Simulation summary

Q: What does r2SCAN+rVV10 give for C₈H₁₆CuIN₂ [#20]?
A: The formation energy is -0.15 eV per atom.

As measured, Sb2Se3 (Pnma) has a smallest direct gap of 1.17 eV (orthorhombic, 298 K).
Task: estimate the QSGW result for antimonselite (Sb₂Se₃) (r2SCAN+rVV10 optimized structure).
Answer: calculated least direct gap 1.64 eV

Measurements on MoO3 (Pnma) find a Debye temperature of 340 K (calorimetric, specific heat).
Q: What does DFT (r2SCAN) give for MoO3 [Cmcm]?
A: The bulk over shear modulus is 2.07, the longitudinal sound speed is 6.35 km/s, the transverse sound speed is 3.45 km/s, the mean sound speed is 3.85 km/s, the Debye temperature is 472 K and the minimum lattice thermal conductivity is 1.3 W/(m K).

Task: estimate the r2SCAN with HSE06 band edges result for crystalline NbAlN₂ on a-HfO₂ (remark: a learned potential made the glass; doubtful).
Answer: hole barrier 3.873 eV

Q: What does r2SCAN+rVV10 give for Na₂Sb₅O₃S₂C₂N₂F₉ [#2]?
A: The hole density of states mass is 5.8 m_e, the effective density of valence states at 300 K is 3.5e+20 per cm³ and the distance to the next valence band is 0.11 eV.

Q: What does DFT (r2SCAN) give for AgCu₂O₁₀S₂ [#12]?
A: The spin polarisation of current is -100 %.

Task: estimate the DFT (PBEsol) result for Pd₅Co₂Mn [#65].
Answer: density of states within about 0.2 eV of the Fermi level 0.962 states/eV per atom, spin polarisation near the Fermi level -57.49 % and largest spin moment on one atom 3.627 μB

Task: estimate the r2SCAN with HSE06 band edges result for the point defect O_Br in Pb₂BO₃Br [#150].
Answer: unpaired electrons (charge +1) 0.00, unpaired electrons (charge 0) 1 and unpaired electrons (charge -1) 0.00

Q: What does r2SCAN with HSE06 band edges give for the point defect Oᵢ in AlIn₃O₆ [#148] (at the defect's most favorable μ limit) (remark: further charges may be stable)?
A: The formation energy with Fermi level at valence band top (charge +1) is 1.88 eV, the formation energy with Fermi level at valence band top (charge 0) is 2.92 eV, the formation energy with Fermi level at valence band top (charge -1) is 6.58 eV and the formation energy with Fermi level at valence band top (charge -2) is 9.01 eV.

Task: estimate the GFN1-xTB (tight binding) result for Be4Te3Se [Amm2] (+3% biaxial strain in the (010) plane, other dimensions held).
Answer: energy relative to the unstrained cell 21.98 meV/atom and mean in-plane stress, positive in tension 5.138 GPa

Task: estimate the DFT (r2SCAN) result for the 121Sb nuclear gamma resonance (NGR) spectrum of AuSc₄CSb [#63].
Answer: isomer shift against InSb (Sb) 1.67 mm/s, quadrupole coupling (Sb) 3.45 mm/s, field gradient Vzz (Sb) -7.88 ×10²¹ V/m² and field gradient's asymmetry (Sb) 0.02

Task: estimate the DFT (r2SCAN) result for GdI₃O₉ [#14].
Answer: elastic constant (C11) 71.3 GPa, elastic constant (C12) 28.3 GPa, elastic constant (C13) 17.5 GPa, elastic constant (C22) 53.9 GPa, elastic constant (C23) 10.9 GPa and elastic constant (C33) 82.5 GPa

Q: What does r2SCAN+rVV10 with HSE06 band edges give for the point defect Znᵢ in ZnBr₂ [#142] (at the defect's most favorable μ limit) (remark: further charges may be stable)?
A: The formation energy with Fermi level at valence band top (charge +2) is -2.81 eV, the formation energy with Fermi level at valence band top (charge +1) is -0.44 eV and the formation energy with Fermi level at valence band top (charge 0) is 2.16 eV.

Q: What does hybrid DFT (HSE06) give for AgAl3Sb2Te2 [P-4m2]?
A: The calculated least direct gap is 1.61 eV.

Q: What does r2SCAN+U give for CrSrAsO₆ [#149]?
A: The other spins edge below the valence band top is 0.91 eV and the other spins edge above the conduction band bottom is 1.08 eV.

Q: What does hybrid DFT (HSE06) give for Ti [#191] ([0001] axis strained uniaxially by +0.75%)?
A: The lowest optical phonon at the zone centre (negative if imaginary) is 124.8 cm⁻¹.

Q: What does r2SCAN shifted to the HSE06 gap give for SrP₃ [#12]?
A: The calculated onset above band gap is 0.29 eV, the onset of direct absorption at 10 per μm is 2.32 eV, the direct absorption at 589 nm is 4.8 per μm and the efficiency of an ideal solar cell 0.5 μm thick by direct absorption is 22.6 %.

Q: What does r2SCAN+SOC give for Ta3WTi2C6 [P-3m1]?
A: The density of states within about 0.4 eV of the Fermi level is 0.316 states/eV per atom.

Q: What does r2SCAN+rVV10 give for the hexagonal WSe₂(0001)/cubic RbBr(100) interface?
A: The work of separation is 0.223 J/m², the shortest distance across is 3.61 Å and the interface dipole is 0.215 eV.

Q: What does r2SCAN+rVV10 with HSE06 band edges give for a film of Sc(0001) on Mg-terminated cubic perovskite-type KMgF₃(001)?
A: The electron barrier is 2.71 eV.

Task: estimate the DFT (r2SCAN) result for U₂K₂O₇ [#14].
Answer: electronic permittivity 3.78, refractive index 1.95, birefringence 0.307, reflectance below the gap 0.103, electronic polarisability 21.2 Å³ per formula unit and highest polar longitudinal frequency 876 cm-1

Task: estimate the r2SCAN with HSE06 band edges result for the point defect Nb_Hf in HfCa₂O₄ [#55].
Answer: transition level above valence band (0/-1) 4.81 eV

Task: estimate the hybrid DFT (HSE06) result for CrCaO₃ [#2].
Answer: calculated least direct gap 2.40 eV

Task: estimate the DFT (r2SCAN) result for GaPdLaCa [#38].
Answer: unscreened plasma energy of free electrons 3.36 eV, least unscreened plasma energy over polarisations 2.88 eV, lowest plasmon 11.57 eV, plasmonic quality −ε1/ε2 at 633 nm 0.35, sunlight absorbed by an opaque piece 39 % and daylight through a 10 nm film 33 %